## TiRuSi₄ [F222]
r2SCAN results
calculated energy band gap: 0.0 eV

## C₆H₆Br₂Cl₂CuN₄ [P2₁/c]
HSE06 results
calculated Eg^dir: 3.02 eV

## LaNi₄Cu [Cmmm]
r2SCAN results
m(La): -0.03 μ_B

## MgZrNi₂Sb₂ [I-42d]
r2SCAN results
m* of holes parallel to the (001) plane: 0.45 m_e
c-axis hole effective mass: 0.42 m_e

## BiInO3 [R-3], at 300 K
r2SCAN results
50% thermal conductivity accumulation frequency at 100 nm grain size: 57 cm^-1
90% thermal conductivity accumulation frequency at 100 nm grain size: 272 cm^-1

## LiSrSb [Pnma]
HSE06 results
calculated Eg^dir: 1.18 eV

## InTaS₂ [P6₃/mmc]
r²SCAN+rVV10 results
ε2 at 3 eV excluding the intraband (Drude) term: 11
ε2 at 5 eV excluding the intraband (Drude) term: 13

## RbCr₃S₅ [C2/m]
r2SCAN results
Rb a-axis RMS displacement at 298 K: 0.134 Å
r.m.s. amplitude of vibration of rubidium parallel to the b axis at 298 K: 0.113 Å
rms displacement of Rb along c at 298 K: 0.131 Å
Cr a-axis RMS displacement at 298 K: 0.080 Å
r.m.s. amplitude of vibration of chromium parallel to the b axis at 298 K: 0.071 Å
rms displacement of Cr along c at 298 K: 0.076 Å

## cubic KBiO₃ [Pn-3]
HISS results
calculated max. energy gap near EF: 2.868 eV
calculated E_LUMO − E_HOMO: 2.868 eV
measured: KBiO3 (phase not stated): band gap 2.04 eV

## Be₂Cm₂GeO₇ [P-42₁m]
r2SCAN results
largest sphere-integrated spin magnetic moment: 6.42 μ_B
average spin splitting within 1 eV below the valence band maximum: 0.006 eV
splitting between spin-up and spin-down bands averaged over the bottom 1 eV of empty states: 0.004 eV
energy change from the most favourable altermagnetic order to the most favourable competing order: -0.1 meV per magnetic atom

## VNi₁₄As [P4/mmm]
r2SCAN results
spontaneous magnetization: 0.40 T

## RbLi₂ScCl₆ [R-3]
r²SCAN+rVV10 shifted to the HSE06 gap results
static refractive index n(0): 1.64
ion-clamped dielectric constant: 2.68
real part of the complex refractive index at 589 nm: 1.66
double refraction at long wavelengths: 0.009
Δn at 589 nm: 0.010
Abbe number Vd: 39

## BiSe₂ [C2/m], freestanding sheet, thickness 1 layer
HSE06+D3 results
cleavage energy: 0.3 J/m2

## KCeVO₅ [C2/c]
r2SCAN results
c-axis hole effective mass: 0.68 m_e
hole effective mass along the b axis: 28 m_e

## La3Ag4Zn2 [C2/m]
r2SCAN results
C_abs/V of a small sphere in water (400–700 nm): 33 μm²/μm³
C_abs/V of a small sphere in water (700–1350 nm): 3.6 μm²/μm³

## MnSbF2 [R-3m]
HSE06 results
calculated energy band gap: 0.0 eV